Computed values

Sb3Se4 (C2/m, No. 12)
functional: r²SCAN+rVV10
N(E_F): 0.27 per eV per atom

Al3Ir (P42/mnm, No. 136)
functional: r²SCAN
N(E_F): 0.059 per eV per atom

NiCoHf4 (I422, No. 97)
functional: r²SCAN
N(E_F): 0.64 per eV per atom

SnAgCa (P-6m2, No. 187)
functional: r²SCAN
N(E_F): 0.23 per eV per atom

YbPtP (P-6m2)
functional: r²SCAN
N(E_F): 1.34 per eV per atom

Cr2NiS4 (Fd-3m, No. 227)
functional: r²SCAN
N(E_F): 0.62 per eV per atom

Pd4CaP2 (Cmmm, No. 65)
functional: r²SCAN
N(E_F): 0.36 per eV per atom

Ga2Pd2MgY (P-3m1, No. 164)
functional: r²SCAN
N(E_F): 0.45 per eV per atom

RhLa3Se2 (I4/mmm, No. 139)
functional: r²SCAN+rVV10
N(E_F): 0.67 per eV per atom

Pt2NiMg8 (C2/m, No. 12)
functional: r²SCAN
N(E_F): 0.36 per eV per atom

Pd4YCaGe2 (P-6m2, No. 187)
functional: r²SCAN
N(E_F): 0.49 per eV per atom

RuTiSrO6 (P2, No. 3)
functional: r²SCAN
N(E_F): 0.21 per eV per atom

SnRuY4 (C2/c, No. 15)
functional: r²SCAN
N(E_F): 0.76 per eV per atom

Y2PtAg3 (Pmm2)
functional: r²SCAN
N(E_F): 0.63 per eV per atom

Ca3Ga2Sn2 (Immm)
functional: r²SCAN
N(E_F): 0.25 per eV per atom

In3Sc5Y (P63/mcm, No. 193)
functional: r²SCAN
N(E_F): 0.89 per eV per atom

AlZn3Cu4La2 (P-4m2, No. 115)
functional: r²SCAN
N(E_F): 0.62 per eV per atom

Ga2Zn2ScSr (P-3m1, No. 164)
functional: r²SCAN
N(E_F): 0.38 per eV per atom

In2Pt4La3Ge2 (P-3m1, No. 164)
functional: r²SCAN
N(E_F): 0.41 per eV per atom

Ga9InAg3 (C2/m, No. 12)
functional: r²SCAN
N(E_F): 0.36 per eV per atom

Rh2Mg2La (I4/mmm, No. 139)
functional: r²SCAN
N(E_F): 0.42 per eV per atom

Cs2KPa2O7 (I4/mmm)
functional: r²SCAN
N(E_F): 0.43 per eV per atom

Sc5Ni2In4 (Pbam)
functional: r²SCAN
N(E_F): 0.48 per eV per atom

Mn2Pd6B (Fm-3m)
functional: r²SCAN
N(E_F): 0.18 per eV per atom